We ran GFN1-xTB (tight binding) on Mo3S4Se2 [Cm, monoclinic] (remark: doubtful: it relaxed to a cell whose proportions differ from the given one's by over 8%) and found that its unit-cell volume is 330.8 Å³ and its number of atoms in the cell is 18.
We ran PET-OMat-S (machine-learned potential) on cobalt monosilicide [Pnma, orthorhombic] and found that its unit cell volume is 93.59 Å³, its number of atoms in the cell is 8 and its volume per atom is 11.70 Å³.
When HfKCsO3 [Cc, monoclinic] is calculated with r2SCAN, the volume of the unit cell is 472.8 Å³ and the number of atoms in the cell is 24.
We ran PBEsol on InNiLa2C [P4/mmm, tetragonal] and found that its conventional cell volume (5 atoms) is 108.4 Å³.
We ran r2SCAN on Zr2Ta5In [P4/mmm] and found that its conventional cell volume (Z = 1) is 157.7 Å³ and its volume per atom is 19.71 Å³.
When Ru2ScCa2 [I4/mmm, tetragonal] is calculated with r2SCAN, the unit cell volume (Z = 2) is 221.5 Å³.
We ran PBEsol on SnTiBa2O6 [Fm-3m, cubic] and found that its cell volume V (Z = 4) is 531.4 Å³.
We ran PBE on L10 GaMn and found that its unit cell volume (Z = 1) is 26.96 Å³.